Simulation summary

Calculations on n-type conduction in triclinic distrontium divanadate with HSE06+SOC (remark: The electrons are so heavy that they may hop rather than move in bands, which the calculation assumes) yield a S (900 K, doping 1e+18 cm⁻³) of -813 μV K⁻¹, a S (900 K, doping 1e+19 cm⁻³) of -614 μV K⁻¹, a S (900 K, doping 1e+20 cm⁻³) of -416 μV K⁻¹ and a S (900 K, doping 1e+21 cm⁻³) of -218 μV K⁻¹.

With HSE06+SOC, we obtain for n-type conduction in monoclinic CaRhF5 (space group #15) a S (900 K, doping 1e+18 cm⁻³) of -782 μV K⁻¹, a S (900 K, doping 1e+19 cm⁻³) of -584 μV K⁻¹, a S (900 K, doping 1e+20 cm⁻³) of -385 μV K⁻¹ and a S (900 K, doping 1e+21 cm⁻³) of -184 μV K⁻¹.

Calculations on holes in rock-salt YBi (space group Fm-3m) with r2SCAN+SOC (remark: The undoped crystal's own electrons and holes change the coefficient by 10 μV/K or more up to 10²¹ per cm³ at 300 K, up to 10²¹ at 600 K and up to 10²¹ at 900 K, and the second set's often at heavier doping and lower temperature too. Those values, of which some even have their sign reversed, hang on the overlap, and on giving electrons and holes the same relaxation time. r2SCAN can close a real gap. HSE06 gives these bands no gap) yield a S (900 K, doping 1e+18 cm⁻³) of -19 μV K⁻¹, a S (900 K, doping 1e+19 cm⁻³) of -18 μV K⁻¹, a S (900 K, doping 1e+20 cm⁻³) of -17 μV K⁻¹ and a S (900 K, doping 1e+21 cm⁻³) of 0 μV K⁻¹.

Calculations on holes in the valence band of tetragonal BaMgSi (space group #129) with HSE06+SOC yield a S (900 K, doping 1e+18 cm⁻³) of 28 μV K⁻¹, a S (900 K, doping 1e+19 cm⁻³) of 30 μV K⁻¹, a S (900 K, doping 1e+20 cm⁻³) of 40 μV K⁻¹ and a S (900 K, doping 1e+21 cm⁻³) of 49 μV K⁻¹.

With r2SCAN+SOC, we obtain for holes in the valence band of tetragonal CdZnS2 (space group #122) a S (900 K, doping 1e+18 cm⁻³) of 745 μV K⁻¹, a S (900 K, doping 1e+19 cm⁻³) of 547 μV K⁻¹, a S (900 K, doping 1e+20 cm⁻³) of 350 μV K⁻¹ and a S (900 K, doping 1e+21 cm⁻³) of 166 μV K⁻¹.

Calculations on n-type conduction in triclinic BiZrO4 (space group #2) with HSE06+SOC yield a S (900 K, doping 1e+18 cm⁻³) of -646 μV K⁻¹, a S (900 K, doping 1e+19 cm⁻³) of -448 μV K⁻¹, a S (900 K, doping 1e+20 cm⁻³) of -253 μV K⁻¹ and a S (900 K, doping 1e+21 cm⁻³) of -81 μV K⁻¹.

Calculations on holes in the valence band of trigonal Ge3Si2O(PO4)6 (space group #163) with r2SCAN+SOC (remark: The holes are so heavy that they may hop rather than move in bands, which the calculation assumes) yield a S (900 K, doping 1e+18 cm⁻³) of 816 μV K⁻¹, a S (900 K, doping 1e+19 cm⁻³) of 617 μV K⁻¹, a S (900 K, doping 1e+20 cm⁻³) of 419 μV K⁻¹ and a S (900 K, doping 1e+21 cm⁻³) of 220 μV K⁻¹.

Calculations on holes in the valence band of triclinic barium hexafluoroarsenate (space group #1) with HSE06+SOC (remark: The holes are so heavy that they may hop rather than move in bands, which the calculation assumes) yield a S (900 K, doping 1e+18 cm⁻³) of 898 μV K⁻¹, a S (900 K, doping 1e+19 cm⁻³) of 700 μV K⁻¹, a S (900 K, doping 1e+20 cm⁻³) of 501 μV K⁻¹ and a S (900 K, doping 1e+21 cm⁻³) of 303 μV K⁻¹.

Calculations on n-type conduction in orthorhombic BaLa2In2S7 (space group #55) with HSE06+SOC yield a S (900 K, doping 1e+18 cm⁻³) of -497 μV K⁻¹, a S (900 K, doping 1e+19 cm⁻³) of -304 μV K⁻¹ and a S (900 K, doping 1e+20 cm⁻³) of -149 μV K⁻¹.

With HSE06+SOC, we obtain for electrons in Si2ON2 (space group Cmc21) a S (900 K, doping 1e+18 cm⁻³) of -538 μV K⁻¹, a S (900 K, doping 1e+19 cm⁻³) of -341 μV K⁻¹ and a S (900 K, doping 1e+20 cm⁻³) of -159 μV K⁻¹.

Calculations on n-type conduction in monoclinic Cu2HgSnTe2S2 (space group #5) with HSE06+SOC yield a S (900 K, doping 1e+18 cm⁻³) of -280 μV K⁻¹, a S (900 K, doping 1e+19 cm⁻³) of -227 μV K⁻¹ and a S (900 K, doping 1e+20 cm⁻³) of -134 μV K⁻¹.

With r2SCAN+SOC, we obtain for holes in the valence band of orthorhombic lithium perchlorate (space group #62) a S (900 K, doping 1e+18 cm⁻³) of 834 μV K⁻¹, a S (900 K, doping 1e+19 cm⁻³) of 635 μV K⁻¹, a S (900 K, doping 1e+20 cm⁻³) of 437 μV K⁻¹ and a S (900 K, doping 1e+21 cm⁻³) of 240 μV K⁻¹.

Calculations on n-type conduction in monoclinic NaBaSbS3 (space group #14) with HSE06+SOC yield a S (900 K, doping 1e+18 cm⁻³) of -671 μV K⁻¹, a S (900 K, doping 1e+19 cm⁻³) of -473 μV K⁻¹, a S (900 K, doping 1e+20 cm⁻³) of -276 μV K⁻¹ and a S (900 K, doping 1e+21 cm⁻³) of -94 μV K⁻¹.

Calculations on holes in the valence band of tetragonal MgZrN2 (space group #141) with r2SCAN+SOC (remark: The undoped crystal's own electrons and holes change the coefficient by 10 μV/K or more up to 10¹⁸ per cm³ at 900 K, and the second set's often at heavier doping and lower temperature too. Those values hang on the gap, and on giving electrons and holes the same relaxation time. r2SCAN usually makes a gap too narrow. HSE06 gives these bands a gap of 1.57 eV) yield a S (900 K, doping 1e+18 cm⁻³) of 631 μV K⁻¹, a S (900 K, doping 1e+19 cm⁻³) of 508 μV K⁻¹, a S (900 K, doping 1e+20 cm⁻³) of 316 μV K⁻¹ and a S (900 K, doping 1e+21 cm⁻³) of 152 μV K⁻¹.

With r2SCAN+SOC, we obtain for n-type conduction in sulvanite Cu3NbTe4 (space group #215) (remark: The undoped crystal's own electrons and holes change the coefficient by 10 μV/K or more up to 10¹⁸ per cm³ at 900 K, and the second set's often at heavier doping and lower temperature too. Those values hang on the gap, and on giving electrons and holes the same relaxation time. r2SCAN usually makes a gap too narrow. HSE06 gives these bands a gap of 1.41 eV) a S (900 K, doping 1e+18 cm⁻³) of -400 μV K⁻¹, a S (900 K, doping 1e+19 cm⁻³) of -540 μV K⁻¹, a S (900 K, doping 1e+20 cm⁻³) of -349 μV K⁻¹ and a S (900 K, doping 1e+21 cm⁻³) of -163 μV K⁻¹.

Calculations on holes in Na2BeB2O5 (space group C2/c) with r2SCAN+SOC (remark: The holes are so heavy that they may hop rather than move in bands, which the calculation assumes) yield a S (900 K, doping 1e+18 cm⁻³) of 883 μV K⁻¹, a S (900 K, doping 1e+19 cm⁻³) of 685 μV K⁻¹, a S (900 K, doping 1e+20 cm⁻³) of 486 μV K⁻¹ and a S (900 K, doping 1e+21 cm⁻³) of 288 μV K⁻¹.

With HSE06+SOC, we obtain for holes in BaSn3O4 (space group P-62c) a S (900 K, doping 1e+18 cm⁻³) of 693 μV K⁻¹, a S (900 K, doping 1e+19 cm⁻³) of 495 μV K⁻¹, a S (900 K, doping 1e+20 cm⁻³) of 298 μV K⁻¹ and a S (900 K, doping 1e+21 cm⁻³) of 116 μV K⁻¹.

With r2SCAN+SOC, we obtain for electrons in Sr4SbNTe (space group Cmcm) (remark: The undoped crystal's own electrons and holes change the coefficient by 10 μV/K or more up to 10¹⁸ per cm³ at 900 K, and the second set's often at heavier doping and lower temperature too. Those values hang on the gap, and on giving electrons and holes the same relaxation time. r2SCAN usually makes a gap too narrow. HSE06 gives these bands a gap of 1.09 eV) a S (900 K, doping 1e+18 cm⁻³) of -338 μV K⁻¹, a S (900 K, doping 1e+19 cm⁻³) of -314 μV K⁻¹ and a S (900 K, doping 1e+20 cm⁻³) of -142 μV K⁻¹.

With HSE06+SOC, we obtain for holes in the valence band of β-barium tetraborate a S (900 K, doping 1e+18 cm⁻³) of 807 μV K⁻¹, a S (900 K, doping 1e+19 cm⁻³) of 609 μV K⁻¹, a S (900 K, doping 1e+20 cm⁻³) of 410 μV K⁻¹ and a S (900 K, doping 1e+21 cm⁻³) of 211 μV K⁻¹.

Calculations on electrons in TiS3 (space group P21/m) with r2SCAN+SOC (remark: The undoped crystal's own electrons and holes change the coefficient by 10 μV/K or more up to 10¹⁹ per cm³ at 600 K and up to 10¹⁹ at 900 K, and the second set's often at heavier doping and lower temperature too. Those values, of which some even have their sign reversed, hang on the gap, and on giving electrons and holes the same relaxation time. r2SCAN usually makes a gap too narrow. HSE06 gives these bands a gap of 1.08 eV) yield a S (900 K, doping 1e+18 cm⁻³) of 18 μV K⁻¹, a S (900 K, doping 1e+19 cm⁻³) of -155 μV K⁻¹, a S (900 K, doping 1e+20 cm⁻³) of -267 μV K⁻¹ and a S (900 K, doping 1e+21 cm⁻³) of -117 μV K⁻¹.

Calculations on holes in the valence band of 2H-molybdenum sulfoselenide (space group #186) with r2SCAN+SOC (remark: The undoped crystal's own electrons and holes change the coefficient by 10 μV/K or more up to 10¹⁸ per cm³ at 900 K, and the second set's often at heavier doping and lower temperature too. Those values hang on the gap, and on giving electrons and holes the same relaxation time. r2SCAN usually makes a gap too narrow. HSE06 gives these bands a gap of 1.35 eV) yield a S (900 K, doping 1e+18 cm⁻³) of 338 μV K⁻¹, a S (900 K, doping 1e+19 cm⁻³) of 413 μV K⁻¹, a S (900 K, doping 1e+20 cm⁻³) of 227 μV K⁻¹ and a S (900 K, doping 1e+21 cm⁻³) of 87 μV K⁻¹.

Calculations on holes in the valence band of monoclinic YBS3 (space group #14) with HSE06+SOC yield a S (900 K, doping 1e+18 cm⁻³) of 746 μV K⁻¹, a S (900 K, doping 1e+19 cm⁻³) of 548 μV K⁻¹, a S (900 K, doping 1e+20 cm⁻³) of 351 μV K⁻¹ and a S (900 K, doping 1e+21 cm⁻³) of 162 μV K⁻¹.

With r2SCAN+SOC, we obtain for holes in the valence band of M'-type lutetium orthotantalate a S (900 K, doping 1e+18 cm⁻³) of 863 μV K⁻¹, a S (900 K, doping 1e+19 cm⁻³) of 665 μV K⁻¹, a S (900 K, doping 1e+20 cm⁻³) of 467 μV K⁻¹ and a S (900 K, doping 1e+21 cm⁻³) of 275 μV K⁻¹.

Calculations on n-type conduction in monoclinic Ca2GaGeN (space group #11) with r2SCAN+SOC (remark: The undoped crystal's own electrons and holes change the coefficient by 10 μV/K or more up to 10¹⁹ per cm³ at 300 K, up to 10²⁰ at 600 K and up to 10²⁰ at 900 K, and the second set's often at heavier doping and lower temperature too. Those values, of which some even have their sign reversed, hang on the gap, and on giving electrons and holes the same relaxation time. r2SCAN usually makes a gap too narrow. HSE06 gives these bands a gap of 0.42 eV) yield a S (900 K, doping 1e+18 cm⁻³) of 87 μV K⁻¹, a S (900 K, doping 1e+19 cm⁻³) of 75 μV K⁻¹, a S (900 K, doping 1e+20 cm⁻³) of -58 μV K⁻¹ and a S (900 K, doping 1e+21 cm⁻³) of -115 μV K⁻¹.